DFT results

Formula & Space group & Case & Method & Remark & Raman shift of the strongest line from 120 to 400 cm⁻¹ [cm^-1] \\
\hline
MgGe$_{2}$O$_{4}$ & P2/m & - & r²SCAN & with a line 81% as strong at 127 cm⁻¹ & 255 \\
Rb3TaS4 & Pnma & window: 120 400 & r²SCAN+rVV10 & with a line 93% as strong at 177 cm⁻¹ & 185 \\